First-principles data

PBEsol+DMFT gives the Ni-Ag compound Ni4Ag (Immm) an electronic specific heat coefficient of 116.00 mJ/(mol K²).